{"compound": "NaLi3PtO4", "space_group": "Cm, #8", "method": "GGA-PBEsol", "unit cell volume [Å³]": 203.9, "number of formula units Z": 2}
{"compound": "CaPtAl4Ge2", "space_group": "R-3m, #166", "method": "r²SCAN", "unit cell volume (hexagonal axes) [Å³]": 476.2, "number of atoms in the cell": 24}
{"compound": "CdZn5O6", "space_group": "Cm, #8", "method": "r²SCAN", "unit cell volume [Å³]": 299.4, "number of atoms in the cell": 24}
{"compound": "Rb2ZnGeS4", "space_group": "Fddd", "method": "r2SCAN+rVV10", "unit cell volume [Å³]": 1759, "number of formula units Z": 8}
{"compound": "Sc2TiGeO7", "space_group": "Cm", "method": "r²SCAN", "unit cell volume (22 atoms) [Å³]": 283.0}
{"compound": "NdHfAl2", "space_group": "R-3m", "method": "r²SCAN", "unit cell volume (hexagonal axes) [Å³]": 2134, "number of atoms in the cell": 96, "volume per atom [Å³]": 22.23}
{"compound": "half-Heusler lithium zinc phosphide", "method": "revPBE", "unit cell volume (Z = 4) [Å³]": 195.8, "volume per atom [Å³]": 16.32}
{"compound": "Ba2Ag3Se2P2", "space_group": "I4/mmm, #139", "method": "PET-MAD-S 1.6 (machine-learned potential)", "unit cell volume (18 atoms) [Å³]": 466.1}
{"compound": "Hg2Cd5S7", "space_group": "I-4m2, #119", "method": "r²SCAN", "unit cell volume (Z = 2) [Å³]": 716.0}
{"compound": "Hf2PtSe6", "space_group": "P-3m1", "method": "rVV10", "unit cell volume [Å³]": 222.2, "number of atoms in the cell": 9}
{"compound": "Pb2Si4CGe5", "space_group": "P3m1, #156", "method": "r2SCAN+rVV10", "unit cell volume [Å³]": 258.9, "number of formula units Z": 1}
{"compound": "GeSb4Se7", "space_group": "P-3m1, #164", "method": "vdW-DF-cx", "unit cell volume (12 atoms) [Å³]": 318.0, "volume per atom [Å³]": 26.50}